Computed values

ScMgCu4Zn2 in P4/mmm was studied in r²SCAN, where its mean atoms-in-molecules (AIM) charge on Sc equals 1.54 e, its mean atoms-in-molecules (AIM) charge on Mg equals 1.59 e, its mean atoms-in-molecules (AIM) charge on Cu equals -0.69 e and its mean atoms-in-molecules (AIM) charge on Zn equals -0.18 e.
ZrVSe₂Te₂ in P3m1 was studied in HISS, where its computed band gap equals 0.00 eV.